First-principles data

Cu$_2$CdSnSe$_2$S$_2$ [C2] by HSE06 + SOC → Seebeck coefficient along the most conductive principal axis at 600 K without doping -484 uV/K, Seebeck coefficient along the most conductive principal axis at 900 K without doping -317 uV/K, intrinsic Seebeck coefficient along the second most conductive axis at 600 K -450 uV/K, intrinsic Seebeck coefficient along the second most conductive axis at 900 K -278 uV/K, S (undoped, third-best conducting axis, 600 K) -455 uV/K, S (undoped, third-best conducting axis, 900 K) -280 uV/K
Ag$_6$Te$_2$Se [C2/m] by r2SCAN + SOC (remark: The undoped crystal's own electrons and holes change the coefficient by 10 μV/K or more up to 10¹⁹ per cm³ at 300 K, up to 10²⁰ at 600 K and up to 10²⁰ at 900 K, and the second set's often at heavier doping and lower temperature too. Those values, of which some even have their sign reversed, hang on the gap, and on giving electrons and holes the same relaxation time. r2SCAN usually makes a gap too narrow. HSE06 gives these bands a gap of 0.07 eV) → intrinsic Seebeck coefficient at room temperature -75 uV/K, intrinsic Seebeck coefficient at 600 K -55 uV/K, intrinsic Seebeck coefficient at 900 K -49 uV/K
TlCu$_2$TaS$_4$ [Ama2] by r2SCAN + SOC → S$_a$ (undoped, 900 K) 711 uV/K, undoped thermopower at 900 K with ∇T along b -951 uV/K, intrinsic S$_{cc}$(900 K) -354 uV/K
HfZr$_2$Pd$_4$As$_4$ [Pm] by r2SCAN + SOC (remark: The undoped crystal's own electrons and holes change the coefficient by 10 μV/K or more up to 10²⁰ per cm³ at 300 K, up to 10²¹ at 600 K and up to 10²¹ at 900 K, and the second set's often at heavier doping and lower temperature too. Those values, of which some even have their sign reversed, hang on the overlap, and on giving electrons and holes the same relaxation time. r2SCAN can close a real gap. HSE06 gives these bands no gap) → S (undoped, third-best conducting axis, 300 K) -4 uV/K, S (undoped, third-best conducting axis, 600 K) 4 uV/K, S (undoped, third-best conducting axis, 900 K) 1 uV/K
PbSnTe$_2$ [R3m] by HSE06 + SOC → intrinsic Seebeck coefficient at 900 K -51 uV/K
La$_2$ZnSnS$_5$ [Cmc2$_1$] by HSE06 + SOC → intrinsic Seebeck coefficient at 600 K -80 uV/K, intrinsic Seebeck coefficient at 900 K -115 uV/K
1T-ZrS2 [P-3m1] by HSE06 + SOC → intrinsic Seebeck coefficient at 900 K -71 uV/K
TlHgAsS$_3$ [Cmce] by r2SCAN + SOC → S$_a$ (undoped, 900 K) -94 uV/K, intrinsic S$_{cc}$(900 K) -816 uV/K
Ag$_2$SnSe$_3$ [Imm2] by r2SCAN + SOC (remark: The undoped crystal's own electrons and holes change the coefficient by 10 μV/K or more up to 10²⁰ per cm³ at 300 K, up to 10²⁰ at 600 K and up to 10²⁰ at 900 K, and the second set's often at heavier doping and lower temperature too. Those values, of which some even have their sign reversed, hang on the overlap, and on giving electrons and holes the same relaxation time. r2SCAN can close a real gap) → intrinsic S$_{cc}$(300 K) -39 uV/K, intrinsic S$_{cc}$(600 K) -42 uV/K, intrinsic S$_{cc}$(900 K) -27 uV/K
Mg$_3$HgO$_4$ [Cmmm] by r2SCAN + SOC (remark: The undoped crystal's own electrons and holes change the coefficient by 10 μV/K or more up to 10¹⁸ per cm³ at 900 K, and the second set's often at heavier doping and lower temperature too. Those values hang on the gap, and on giving electrons and holes the same relaxation time. r2SCAN usually makes a gap too narrow. HSE06 gives these bands a gap of 2.09 eV) → S$_a$ (undoped, 900 K) -164 uV/K, undoped thermopower at 900 K with ∇T along b -692 uV/K, intrinsic S$_{cc}$(900 K) -485 uV/K
Cu$_2$O [Imma] by r2SCAN + SOC (remark: The undoped crystal's own electrons and holes change the coefficient by 10 μV/K or more up to 10²⁰ per cm³ at 300 K, up to 10²¹ at 600 K and up to 10²¹ at 900 K, and the second set's often at heavier doping and lower temperature too. Those values, of which some even have their sign reversed, hang on the overlap, and on giving electrons and holes the same relaxation time. r2SCAN can close a real gap. HSE06 gives these bands a gap of 0.80 eV) → intrinsic S$_{cc}$(300 K) 29 uV/K, intrinsic S$_{cc}$(600 K) 24 uV/K, intrinsic S$_{cc}$(900 K) 11 uV/K
Sr$_2$AuAs [Fm$\bar{3}$m] by r2SCAN + SOC (remark: The undoped crystal's own electrons and holes change the coefficient by 10 μV/K or more up to 10¹⁸ per cm³ at 600 K and up to 10¹⁹ at 900 K, and the second set's often at heavier doping and lower temperature too. Those values hang on the gap, and on giving electrons and holes the same relaxation time. r2SCAN usually makes a gap too narrow. HSE06 gives these bands a gap of 0.72 eV) → intrinsic Seebeck coefficient at 600 K -112 uV/K, intrinsic Seebeck coefficient at 900 K -69 uV/K
defect chalcopyrite ZnGa2Te4 [I-4] by r2SCAN + SOC → S$_a$ (undoped, 600 K) -131 uV/K, S$_a$ (undoped, 900 K) -138 uV/K, intrinsic S$_{cc}$(600 K) -158 uV/K, intrinsic S$_{cc}$(900 K) -84 uV/K
InSnSe3 [P-1] by r2SCAN + SOC (remark: The undoped crystal's own electrons and holes change the coefficient by 10 μV/K or more up to 10²¹ per cm³ at 300 K, up to 10²¹ at 600 K and up to 10²¹ at 900 K, and the second set's often at heavier doping and lower temperature too. Those values, of which some even have their sign reversed, hang on the overlap, and on giving electrons and holes the same relaxation time. r2SCAN can close a real gap. HSE06 gives these bands no gap) → intrinsic Seebeck coefficient at room temperature 0 uV/K, intrinsic Seebeck coefficient at 600 K 1 uV/K, intrinsic Seebeck coefficient at 900 K 1 uV/K
DyCuW2O8 [P-1] by r2SCAN + SOC (remark: The undoped crystal's own electrons and holes change the coefficient by 10 μV/K or more up to 10¹⁸ per cm³ at 900 K, and the second set's often at heavier doping and lower temperature too. Those values hang on the gap, and on giving electrons and holes the same relaxation time. r2SCAN usually makes a gap too narrow. In the DFT code and without spin-orbit coupling, HSE06 gives these bands a gap of 2.37 eV) → Seebeck coefficient along the most conductive principal axis at 600 K without doping -544 uV/K, Seebeck coefficient along the most conductive principal axis at 900 K without doping -411 uV/K, intrinsic Seebeck coefficient along the second most conductive axis at 600 K -976 uV/K, intrinsic Seebeck coefficient along the second most conductive axis at 900 K -698 uV/K, S (undoped, third-best conducting axis, 900 K) -109 uV/K
Sr$_2$AlSiP [P2$_1$/m] by HSE06 + SOC → Seebeck coefficient along the most conductive principal axis at 600 K without doping 296 uV/K, Seebeck coefficient along the most conductive principal axis at 900 K without doping 186 uV/K, intrinsic Seebeck coefficient along the second most conductive axis at 600 K -366 uV/K, intrinsic Seebeck coefficient along the second most conductive axis at 900 K -246 uV/K, S (undoped, third-best conducting axis, 600 K) -55 uV/K